Computed values

At the r2SCAN meta-GGA level, MgGa2Al6 (C2/m) shows a resistivity times mean free path along worst axis of 8.24 ×10⁻¹⁶ Ω m².